Calculated properties

Al2SiO2N2 [Pm] was studied in DFT (r2SCAN), where its crystal density equals 3.01 g/cm³ and its E_coh equals 6.09 eV per atom. As measured, Al2SiO2N2 (β, P63/m) has a density of 3.046 g/cm³ (calculated from lattice parameters).
Within hybrid DFT (HSE06), orthorhombic In3AlAsP3 [Pmm2] is found to have a calculated lowest direct bandgap of 1.53 eV and a crystal density of 4.51 g/cm³.